DFT results

Task: estimate the r2SCAN + spin-orbit coupling result for holes in the valence band of tetragonal magnesium germanium diphosphide (MgGeP2) [I-42d, tetragonal].
Answer: thermoelectric power (TEP) at 300 K with doping of 1e+18 per cubic centimetre 423 uV/K, thermoelectric power (TEP) at 300 K with doping of 1e+19 per cubic centimetre 245 uV/K, thermoelectric power (TEP) at 300 K with doping of 1e+20 per cubic centimetre 138 uV/K and thermoelectric power (TEP) at 300 K with doping of 1e+21 per cubic centimetre 63 uV/K

Q: What does DFT-PBEsol give for triclinic Ag2AlGaSe6Zn2 [P1, triclinic] (uniaxial strain ∥ [010]: -4.5%)?
A: The strain energy per atom is 9.171 meV per atom and the uniaxial tensile stress (negative in compression) is -2.605 GPa.

Task: estimate the DFT-r2SCAN result for rhombohedral O12PuY6 [R-3, rhombohedral].
Answer: E_form -3.69 eV/atom

Task: estimate the DFT-HSE06 result for hexagonal plutonium(III) fluoride (PuF3) [P6_3/mmc, hexagonal].
Answer: high-frequency relative permittivity 2.88, refractive index n 1.70, n_max − n_min 0.029, below-bandgap Fresnel reflectance 0.067 and electronic polarisability 4.81 Å³ per formula unit
As measured, PuF3 (P-3c1) has a refractive index of 1.685 (at 589 nm, along c).

Task: estimate the DFT-r2SCAN result for tetragonal Cu2InLa2 [P4/mbm, tetragonal].
Answer: DOS(EF) 0.69 per eV per atom

Task: estimate the DFT-r2SCAN result for tetragonal K2NpO6Pt [I4/mmm, tetragonal].
Answer: potassium electric field gradient (Vzz) -0.02 ×10²¹ V/m²

Q: What does DFT-r2SCAN give for monoclinic Cr2S4Ti [C2/m, monoclinic]?
A: The G is 55 GPa and the elastic modulus (E) is 133 GPa.

Q: What does PBEsol+DMFT give for trigonal AuCuNi4 [P-3m1, trigonal] (SL with (m, n) = (2, 2))?
A: The highest long-lived on-site d-electron moment in the paramagnetic (PM) phase is 0.367 μ_B, the maximum instantaneous local moment of a d shell is 1.028 μ_B and the mass enhancement factor is 2.486.